DFT results

* BiF3 (space group Cmcm, #63): r2SCAN mean Bi Bader volume 15.8 Å³, mean F Bader volume 12.9 Å³
* o-Zr3N4: r2SCAN mean phonon frequency ⟨ω⟩ for Zr atoms 205 cm-1, mean phonon frequency ⟨ω⟩ for N atoms 494 cm-1
* Sc5Cu2 (space group C2/c, #15): r2SCAN computed band gap 0.00 eV
* CaWO4 (space group I41/a): r2SCAN+rVV10 formation energy per atom -2.91 eV/atom; vs lab value: formation enthalpy -1641 kJ/mol, or -2.835 eV/atom (tetragonal)
* TaNbS (space group P4/nmm, #129): r2SCAN Ta 5d electron count per atom (filled states) 4.0, occupied Ta 5d band center relative to the Fermi level -2.23 eV, Nb 4d electron count per atom (filled states) 4.2, occupied Nb 4d band center relative to the Fermi level -3.14 eV, S 3p electron count per atom (filled states) 4.4, occupied S 3p band center relative to the Fermi level -5.48 eV
* L21 NdCu2In: r2SCAN average partial charge on neodymium by Bader partitioning 1.35 e, average partial charge on copper by Bader partitioning -0.57 e, average partial charge on indium by Bader partitioning -0.22 e
* cubic Cr3B7O13Br boracite: r2SCAN+U separation of the two highest valence bands in the VBM spin channel 0.00 eV
* Ta2Pd3Pt3 (space group Pmmm): SevenNet-0 (machine-learned potential) (remark: without LO-TO splitting) highest-frequency Γ mode without LO–TO splitting 165 cm-1
* Mg5AgSn4 (space group P4/mmm, #123): r2SCAN plasma frequency ωp 8.22 eV, √⟨v_F²⟩ 12.2 ×10⁵ m/s, λ × ρ0 9.47 ×10⁻¹⁶ Ω m², ωp,min 5.91 eV, maximum plasma energy ħω_p 9.16 eV, product of bulk resistivity and mean free path (ρ0λ) along the optimal axis 8.13 ×10⁻¹⁶ Ω m²
* CsCrAs2O7 (space group P2_1/c, #14): r2SCAN+U Cr NQCC (absolute value) 2.55 MHz, highest nuclear quadrupole resonance frequency of chromium 1.34 MHz
* TiNb2Cr (space group P4/mmm, #123), constrained to the TiV2Cr lattice: MS0 computed band gap 0.00 eV
* iridarsenite (IrAs2): ensemble Monte Carlo (on r2SCAN's valleys corrected by HSE06) (remark: still rising where the simulation ends) peak electron drift velocity 0.32 10⁷ cm/s
* Hf3Fe2Rh3Sn3 (space group Imm2, #44): r2SCAN maximum local magnetic moment 2.31 μ_B, volume magnetization μ0M 0.00 T, Fermi-level spin polarization magnitude 0.00 %, energy change from FM to the most stable non-FM ordering -159 meV per magnetic atom
* ThZr2Fe9 (space group R-3m): r2SCAN shear modulus μ 78 GPa, elastic modulus (E) 196 GPa
* YScCr2B8 (space group Pmc2_1, #26): r2SCAN largest sphere-integrated spin magnetisation 1.56 μ_B, splitting between spin-up and spin-down bands averaged over the top 1 eV of filled states 0.008 eV, average spin splitting in the lowest 1 eV of unoccupied states 0.015 eV, stabilization energy of the best altermagnetic state over the best competing magnetic state 25 meV per magnetic atom
* Ca2MgCu2 (space group P-3m1, #164), lead incorporated on the magnesium sublattice, 1 out of 6: LDA density of states N(E) averaged over approximately EF ± 0.4 eV 0.657 states/eV per atom
* BaPuS3 (space group Pnma, #62): r2SCAN+rVV10 principal EFG component Vzz at the Ba site -4.20 ×10²¹ V/m², EFG asymmetry (Ba) 0.47, Ba NQCC (absolute value) 24.0 MHz, highest nuclear quadrupole resonance frequency of barium 12.4 MHz
* Sc2ZrRu5B2 (space group P4/mbm, #127): r2SCAN distance between the nearest ruthenium and boron atoms 2.20 Å, distance between the nearest zirconium and ruthenium atoms 2.69 Å, distance between the nearest scandium and boron atoms 2.75 Å
* Cs2AgI3 (space group Pnma): r2SCAN+rVV10 electron m* (∥ b) 0.27 m₀, electron effective mass along a 0.46 m₀, me* along c 0.46 m₀
* cristobalite-type BAsO4 (space group I-4), (112) surface, ending in O over 2 O, from the bulk band edges: r2SCAN E_vac − E_VBM 10.20 eV
* ZnP4 (space group P4_12_12, #92), p-type transport: r2SCAN + SOC (remark: The undoped crystal's own electrons and holes change the coefficient by 10 μV/K or more up to 10¹⁸ per cm³ at 900 K, and the second set's often at heavier doping and lower temperature too. Those values hang on the gap, and on giving electrons and holes the same relaxation time. r2SCAN usually makes a gap too narrow. HSE06 gives these bands a gap of 1.55 eV) S at carrier concentration 1e+18 cm⁻³ and T = 300 K 679 μV K⁻¹, S at carrier concentration 1e+19 cm⁻³ and T = 300 K 481 μV K⁻¹, S at carrier concentration 1e+20 cm⁻³ and T = 300 K 288 μV K⁻¹, S at carrier concentration 1e+21 cm⁻³ and T = 300 K 115 μV K⁻¹
* NiCr15O24 (space group R3, #146): r2SCAN+U density of states at the Fermi level 0.26 per eV per atom
* AgInGaBi (space group F-43m): r2SCAN mean Ag Bader volume 21.9 Å³, mean In Bader volume 23.8 Å³, mean Ga Bader volume 21.1 Å³, mean Bi Bader volume 28.8 Å³
* La2ReO5 (space group I4/m, #87): r2SCAN bulk modulus B0 145 GPa
* Ca3MgP (space group P2_1/m, #11): r2SCAN+rVV10 volume magnetization μ0M 0.031 T, electron spin polarisation at εF -8 %
* rock-salt TaC (space group Fm-3m, #225): r2SCAN+D3 elastic tensor component C33 778 GPa, elastic tensor component C44 194 GPa, elastic tensor component C66 194 GPa; vs lab value: C44 190 GPa (B1, single crystal, neutron data)
* Mn2Fe3Ge (space group P63/mmc), (20-21) surface: r2SCAN γ_surf 1.83 J m-2
* Th4PdPt3 (space group Pmm2): r2SCAN distance between the nearest thorium and platinum atoms 3.00 Å, distance between the nearest thorium and palladium atoms 3.01 Å
* C12H13F3N2O5 (space group P1): r2SCAN+rVV10 average partial charge on carbon by Bader partitioning 0.61 e, average partial charge on hydrogen by Bader partitioning 0.26 e, average partial charge on oxygen by Bader partitioning -1.24 e, average partial charge on nitrogen by Bader partitioning -1.23 e, average partial charge on fluorine by Bader partitioning -0.68 e
* Ba3Si2As4 (space group C2/c, #15): r2SCAN+rVV10 C11 81.2 GPa, C12 38.1 GPa, C13 16.3 GPa, C22 80.2 GPa, C23 13.7 GPa, C33 92.9 GPa
* NbPt (space group Amm2, #38), ε_[001] = -0.5%, uniaxial: PET-MAD-S 1.6 (machine-learned potential) frequency of the lowest Γ-point optical mode (negative values denote imaginary frequencies) 82.03 cm-1
* La2YBi3 (space group P-3m1, #164): r2SCAN+rVV10 (remark: metallic, and in good metals electrons carry most of the heat) bulk modulus divided by modulus of rigidity 1.72, longitudinal wave speed cL 3.51 km s⁻¹, transverse sound velocity 2.01 km s⁻¹, average sound speed v_avg 2.23 km s⁻¹, Debye temperature 204 K, κL,min 0.39 W m⁻¹ K⁻¹